Computed values

Within r2SCAN+rVV10, CoVSe3 [Ama2, orthorhombic] is found to have a layer electron affinity of 5.24 eV, a layer thickness between outermost nuclei of 7.56 Å, a layer spacing in the crystal of 10.62 Å and a shortest contact between layers of 3.57 Å.